r2SCAN gives orthorhombic Li2AgTiF8 (space group Cmmm) an electron effective mass me* along the a direction of 9.5 m₀ and an electron effective mass along c of 13 m₀.

r2SCAN+rVV10 gives monoclinic Tl3Y2BiSe6 (space group C2/m) a [10−1]-direction electron mass of 0.15 m₀, an electron effective mass me* at 6° to [101] of 0.40 m₀ and a conduction-band effective mass along b of 0.41 m₀.

r2SCAN+U+rVV10 predicts that monoclinic TlFeCl4 (space group P2_1/m) has a me* at 3° from the (100) plane normal of 28 m₀ and a conduction-band effective mass along b of 45 m₀.

r2SCAN predicts that rhombohedral LiRhF6 (space group R-3) has a conduction-band effective mass parallel to the ab plane of 30 m₀ and an electron effective mass along c of 16 m₀.